| compound | space group | case | theory | remark | result |
|---|---|---|---|---|---|
| CeSnO4 | P4/mmm | -4.5% biaxial strain in (001), no Poisson relaxation | r2SCAN | without LO-TO splitting | ω_max(Γ) 677 cm^-1 |
| Hf3Al | P63/mmc | - | r2SCAN | - | elastic stiffness constant C11 179 GPa; elastic stiffness constant C12 87.3 GPa; elastic stiffness constant C13 64.7 GPa; elastic stiffness constant C33 226 GPa; elastic stiffness constant C44 72.8 GPa |
| Ba2Ge4Te3Se7 | Cc | - | Boltzmann equation in r2SCAN+rVV10 | - | wave-like tunneling fraction of the lattice thermal conductivity at room temperature from the Boltzmann transport equation with r2SCAN 50.49 %; κL,max/κL,min at room temperature (r2SCAN, BTE) 1.10; lattice thermal conductivity along the least conductive direction at room temperature (BTE, r2SCAN) 0.25 W/m·K; r2SCAN Boltzmann-equation mean phonon linewidth relative to frequency at room temperature 4.43 %; mean phonon thermal conductivity κph at room temperature calculated using r2SCAN with van der Waals corrections 0.27 W/m·K |
| K2HgZn2H6 | P-1 | - | r2SCAN | - | 1s-projected electron count per H site in the occupied bands 1.6; occupied H 1s band center relative to the valence band maximum -1.92 eV |
| PtGeSi | Imm2 | - | optB88-vdW | - | average DOS within approximately ±0.2 eV of the Fermi level 0.512 states/eV per atom; average vF 7.201 10⁵ m/s |
| RhCu2Zn3 | Cmmm | - | r2SCAN | - | spectral reflectance R(λ) at 450 nm 50 %; spectral reflectance R(λ) at 550 nm 61 %; spectral reflectance R(λ) at 633 nm 69 %; spectral reflectance R(λ) at 650 nm 70 % |
| BaSrZr2As4O16 | C2/m | +3.6% shear deformation between [010] and [001] | r2SCAN | - | mean nearest-neighbor separation 1.800 Å; shortest Sr–neighbor distance in the first coordination shell 2.648 Å; longest Sr bond length in the first coordination shell 2.680 Å |
| CuMgOF2 | P1 | - | r2SCAN | - | density ρ 4.31 g/cc; decomposition energy ΔEd (compound minus competing phases) 38 meV atom⁻¹; atomization energy per atom 4.61 eV/atom |